Simulation summary

* Ta5Cu (Cmmm): r2SCAN states at the Fermi level per eV per atom of its element (Ta 5d) 0.98, states at the Fermi level per eV per atom of its element (Cu 3d) 0.23
* Ba2Ca3Au4 (P21/c): r2SCAN states at the Fermi level per eV per atom of its element (Ba 5d) 0.79, states at the Fermi level per eV per atom of its element (Ca 3d) 0.37, states at the Fermi level per eV per atom of its element (Au 5d) 0.034
* BaCu3Zn (P21/m, monoclinic): r2SCAN states at the Fermi level per eV per atom of its element (Ba 5d) 0.75, states at the Fermi level per eV per atom of its element (Cu 3d) 0.084, states at the Fermi level per eV per atom of its element (Zn 3d) 0.009
* TiVW4 (C2/m, monoclinic): r2SCAN states at the Fermi level per eV per atom of its element (Ti 3d) 1.17, states at the Fermi level per eV per atom of its element (V 3d) 1.22, states at the Fermi level per eV per atom of its element (W 5d) 0.44
* LaPd4Au (Cmmm, orthorhombic): r2SCAN states at the Fermi level per eV per atom of its element (La 5d) 0.25, states at the Fermi level per eV per atom of its element (La 4f) 0.035, states at the Fermi level per eV per atom of its element (Pd 4d) 0.44, states at the Fermi level per eV per atom of its element (Au 5d) 0.11
* Ta6W5Al (Immm, orthorhombic): r2SCAN states at the Fermi level per eV per atom of its element (Ta 5d) 0.49, states at the Fermi level per eV per atom of its element (W 5d) 0.56, states at the Fermi level per eV per atom of its element (Al 3p) 0.29
* Ti2Nb3Mo2 (C2/m, monoclinic): r2SCAN states at the Fermi level per eV per atom of its element (Ti 3d) 1.26, states at the Fermi level per eV per atom of its element (Nb 4d) 1.01, states at the Fermi level per eV per atom of its element (Mo 4d) 0.61
* Sr2Mn3As2O2 (I4/mmm): r2SCAN states at the Fermi level per eV per atom of its element (Sr 4d) 0.13, states at the Fermi level per eV per atom of its element (Mn 3d) 0.54, states at the Fermi level per eV per atom of its element (As 4s) 0.003, states at the Fermi level per eV per atom of its element (As 4p) 0.015, states at the Fermi level per eV per atom of its element (O 2p) 0.063
* Zr3NiAu2Al3 (P-62m): r2SCAN states at the Fermi level per eV per atom of its element (Zr 4d) 0.62, states at the Fermi level per eV per atom of its element (Ni 3d) 0.16, states at the Fermi level per eV per atom of its element (Au 5d) 0.087, states at the Fermi level per eV per atom of its element (Al 3p) 0.21
* ScMgGe (P-62m, hexagonal): r2SCAN states at the Fermi level per eV per atom of its element (Sc 3d) 0.71, states at the Fermi level per eV per atom of its element (Ge 4s) 0.006, states at the Fermi level per eV per atom of its element (Ge 4p) 0.11
* KCuSe3 (C2/c, monoclinic): r2SCAN+rVV10 states at the Fermi level per eV per atom of its element (Cu 3d) 0.15, states at the Fermi level per eV per atom of its element (Se 4p) 0.26
* V13Pd3 (Amm2): r2SCAN states at the Fermi level per eV per atom of its element (V 3d) 0.79, states at the Fermi level per eV per atom of its element (Pd 4d) 0.31
* MnFeNi4 (C2/m): r2SCAN states at the Fermi level per eV per atom of its element (Mn 3d) 0.30, states at the Fermi level per eV per atom of its element (Fe 3d) 0.36, states at the Fermi level per eV per atom of its element (Ni 3d) 0.56
* TaNb4Zn (P4/mmm, tetragonal): r2SCAN states at the Fermi level per eV per atom of its element (Ta 5d) 0.72, states at the Fermi level per eV per atom of its element (Nb 4d) 0.98, states at the Fermi level per eV per atom of its element (Zn 3d) 0.028
* Co7Pt3 (C2/m, monoclinic): r2SCAN states at the Fermi level per eV per atom of its element (Co 3d) 0.74, states at the Fermi level per eV per atom of its element (Pt 5d) 0.30
* SrRhSb2 (Cmcm): r2SCAN+rVV10 states at the Fermi level per eV per atom of its element (Sr 4d) 0.25, states at the Fermi level per eV per atom of its element (Rh 4d) 0.72, states at the Fermi level per eV per atom of its element (Sb 5s) 0.090, states at the Fermi level per eV per atom of its element (Sb 5p) 0.37
* Sr2Ni3IrSb4 (P-4m2, tetragonal): r2SCAN states at the Fermi level per eV per atom of its element (Sr 4d) 0.40, states at the Fermi level per eV per atom of its element (Ni 3d) 0.73, states at the Fermi level per eV per atom of its element (Ir 5d) 1.22, states at the Fermi level per eV per atom of its element (Sb 5s) 0.065, states at the Fermi level per eV per atom of its element (Sb 5p) 0.41
* LaMgCoGa2 (P4/mmm, tetragonal): r2SCAN states at the Fermi level per eV per atom of its element (La 5d) 0.26, states at the Fermi level per eV per atom of its element (La 4f) 0.032, states at the Fermi level per eV per atom of its element (Co 3d) 0.23, states at the Fermi level per eV per atom of its element (Ga 4s) 0.002, states at the Fermi level per eV per atom of its element (Ga 4p) 0.12
* Ag3Sn4Se8 (C2/m): r2SCAN+rVV10 states at the Fermi level per eV per atom of its element (Ag 4d) 0.21, states at the Fermi level per eV per atom of its element (Sn 5s) 0.18, states at the Fermi level per eV per atom of its element (Sn 5p) 0.11, states at the Fermi level per eV per atom of its element (Se 4p) 0.37
* W3Ga (Pm-3n): r2SCAN states at the Fermi level per eV per atom of its element (W 5d) 0.43, states at the Fermi level per eV per atom of its element (Ga 4s) 0.012, states at the Fermi level per eV per atom of its element (Ga 4p) 0.083
* BaPd2O4 (I41/a, tetragonal): r2SCAN states at the Fermi level per eV per atom of its element (Ba 5d) 0.061, states at the Fermi level per eV per atom of its element (Pd 4d) 0.74, states at the Fermi level per eV per atom of its element (O 2p) 0.37
* Ta2PtS6 (C2/m, monoclinic): r2SCAN+rVV10 states at the Fermi level per eV per atom of its element (Pt 5d) 0.10, states at the Fermi level per eV per atom of its element (Ta 5d) 0.23, states at the Fermi level per eV per atom of its element (S 3p) 0.058
* TaCrMn4 (F-43m, cubic): r2SCAN states at the Fermi level per eV per atom of its element (Ta 5d) 0.50, states at the Fermi level per eV per atom of its element (Cr 3d) 0.67, states at the Fermi level per eV per atom of its element (Mn 3d) 0.53
* Sr3Ag2Al9 (Immm, orthorhombic): r2SCAN states at the Fermi level per eV per atom of its element (Sr 4d) 0.28, states at the Fermi level per eV per atom of its element (Ag 4d) 0.038, states at the Fermi level per eV per atom of its element (Al 3p) 0.19
* ScInGe (Cmcm): r2SCAN states at the Fermi level per eV per atom of its element (Sc 3d) 0.47, states at the Fermi level per eV per atom of its element (In 5s) 0.086, states at the Fermi level per eV per atom of its element (In 5p) 0.089, states at the Fermi level per eV per atom of its element (Ge 4s) 0.013, states at the Fermi level per eV per atom of its element (Ge 4p) 0.28
* Sc8P3Se4 (C2/m, monoclinic): r2SCAN states at the Fermi level per eV per atom of its element (Sc 3d) 0.73, states at the Fermi level per eV per atom of its element (P 3p) 0.071, states at the Fermi level per eV per atom of its element (Se 4p) 0.055
* Sc2Ti2Sb2N (I4/mmm): r2SCAN states at the Fermi level per eV per atom of its element (Sc 3d) 0.71, states at the Fermi level per eV per atom of its element (Ti 3d) 0.70, states at the Fermi level per eV per atom of its element (Sb 5s) 0.008, states at the Fermi level per eV per atom of its element (Sb 5p) 0.13, states at the Fermi level per eV per atom of its element (N 2p) 0.074
* Nb6MoIr (Amm2, orthorhombic): r2SCAN states at the Fermi level per eV per atom of its element (Nb 4d) 0.44, states at the Fermi level per eV per atom of its element (Mo 4d) 0.39, states at the Fermi level per eV per atom of its element (Ir 5d) 0.25
* CuPd4Se8 (F-43m, cubic): r2SCAN states at the Fermi level per eV per atom of its element (Cu 3d) 0.090, states at the Fermi level per eV per atom of its element (Pd 4d) 0.38, states at the Fermi level per eV per atom of its element (Se 4p) 0.38
* Sc2ZrZnN (P4/mmm): r2SCAN states at the Fermi level per eV per atom of its element (Sc 3d) 0.52, states at the Fermi level per eV per atom of its element (Zr 4d) 0.71, states at the Fermi level per eV per atom of its element (Zn 3d) 0.017, states at the Fermi level per eV per atom of its element (N 2p) 0.034
* Y3NiIn3Sn2 (P-62m, hexagonal): r2SCAN states at the Fermi level per eV per atom of its element (Y 4d) 0.64, states at the Fermi level per eV per atom of its element (Ni 3d) 0.75, states at the Fermi level per eV per atom of its element (In 5s) 0.067, states at the Fermi level per eV per atom of its element (In 5p) 0.19, states at the Fermi level per eV per atom of its element (Sn 5s) 0.025, states at the Fermi level per eV per atom of its element (Sn 5p) 0.21
* CrTi3S6 (R-3, rhombohedral): r2SCAN states at the Fermi level per eV per atom of its element (Cr 3d) 0.51, states at the Fermi level per eV per atom of its element (Ti 3d) 0.98, states at the Fermi level per eV per atom of its element (S 3p) 0.095